crystal  space group  method  phonon contribution to the Helmholtz free energy (T = 50 K) [meV atom⁻¹]  phonon contribution to the Helmholtz free energy (T = 100 K) [meV atom⁻¹]  phonon contribution to the Helmholtz free energy (T = 200 K) [meV atom⁻¹]  phonon contribution to the Helmholtz free energy (T = 298 K) [meV atom⁻¹]  phonon contribution to the Helmholtz free energy (T = 600 K) [meV atom⁻¹]  phonon contribution to the Helmholtz free energy (T = 1000 K) [meV atom⁻¹]
ScCoSi  Pnma  r2SCAN meta-GGA  47  45  35  15  -87  -279